CrMnIr2 (No. 25) by r2SCAN meta-GGA -> ΔE_hull 42 meV atom⁻¹, E_coh 5.57 eV atom⁻¹, total DOS at the Fermi energy 0.58 per eV per atom, unenhanced Sommerfeld coefficient γ 5.44 mJ/(mol K²), theoretical density 14.94 g cm⁻³, formation energy per atom including spin-orbit coupling -0.327 eV atom⁻¹